the molybdenum titanium telluride Mo$_{2}$TiTe$_{6}$ in R-3 (at the lattice parameters of Hf$_{2}$TiTe$_{6}$) was studied in DFT-LDA, where its net magnetic moment μ equals 0.00 μ_B/atom.
the lanthanum chromium carbide LaCrC$_{2}$ in Amm2 was studied in r2SCAN meta-GGA, where its net magnetic moment μ equals 0.00 μ_B/atom.
K12MoO6 in R-3 was studied in r2SCAN meta-GGA, where its net magnetic moment μ equals 0.00 μ_B/atom.
EuSeO3 in Pnma was studied in r2SCAN meta-GGA, where its net magnetic moment μ equals 1.40 μ_B/atom.
Within PBEsol+SOC, the sodium lithium molybdenum fluoride NaLi$_{2}$MoF$_{6}$ in R-3 (ε_[0001] = +3%, uniaxial) is found to have a net magnetic moment μ of 0.30 μ_B/atom.
the lanthanum bismuth telluride La$_{10}$Bi$_{3}$Te$_{3}$ in P-62m was studied in r2SCAN+rVV10, where its net magnetic moment μ equals 0.00 μ_B/atom.
CaFeP$_{2}$O$_{7}$ in P2$_{1}$/c was studied in r2SCAN+U, where its net magnetic moment μ equals 0.00 μ_B/atom.
Within r2SCANh, Ba$_{13}$Se$_{9}$S$_{3}$ in R3 is found to have a net magnetic moment μ of 0.00 μ_B/atom.
Within r2SCAN meta-GGA, CuAlTeS in Cc is found to have a net magnetic moment μ of 0.00 μ_B/atom.
SiS$_{3}$ in C2 was studied in r2SCAN+rVV10, where its net magnetic moment μ equals 0.00 μ_B/atom.
CuGeO3 in Pnma was studied in r2SCAN+U, where its net magnetic moment μ equals 0.00 μ_B/atom.
Mo4MnSi3 in I4/mcm was studied in r2SCAN meta-GGA, where its net magnetic moment μ equals 0.00 μ_B/atom.
Within r2SCAN+U, the lanthanum cobalt fluoride LaCoF$_{7}$ in P2$_{1}$/c is found to have a net magnetic moment μ of 0.00 μ_B/atom.
Eu$_{2}$GeSe$_{4}$ in P2$_{1}$ was studied in r2SCAN+rVV10, where its net magnetic moment μ equals 2.00 μ_B/atom.
Within r2SCAN+rVV10, the lithium yttrium neptunium telluride Li$_{3}$Y$_{3}$NpTe$_{8}$ in R-3m is found to have a net magnetic moment μ of 0.00 μ_B/atom.
MnPd3 in Fm-3m was studied in r2SCAN meta-GGA, where its net magnetic moment μ equals 0.00 μ_B/atom.
Ca$_{2}$PF in Pnma was studied in HSE06 hybrid DFT, where its net magnetic moment μ equals 0.00 μ_B/atom.
Within r2SCAN+rVV10, Sn5Te4 in P-31m is found to have a net magnetic moment μ of 0.00 μ_B/atom.
Within r2SCAN meta-GGA, Sr8Rh2Pd in P-1 is found to have a net magnetic moment μ of 0.07 μ_B/atom.
Fe$_{3}$Co$_{4}$Mn$_{3}$ intermetallic in P3m1 (at the lattice parameters of Fe$_{3}$Co$_{4}$Pd$_{3}$) was studied in DFT (PBEsol) (remark: doubtful), where its net magnetic moment μ equals 1.41 μ_B/atom.
MnH₁₀C₈O₁₂ in P1̄, triclinic was studied in r2SCAN+U+rVV10, where its net magnetic moment μ equals 0.16 μ_B/atom.
the manganese iron carbide Mn$_{2}$FeC in P2$_{1}$/c was studied in r2SCAN meta-GGA, where its net magnetic moment μ equals 0.51 μ_B/atom.
DyIrAl$_{2}$ intermetallic in Cmcm was studied in DFT (PBEsol) (remark: not the ground state), where its net magnetic moment μ equals 1.21 μ_B/atom.
the tantalum iron germanide Ta$_{4}$Fe$_{7}$Ge$_{6}$ in Im-3m was studied in r2SCAN meta-GGA, where its net magnetic moment μ equals 0.00 μ_B/atom.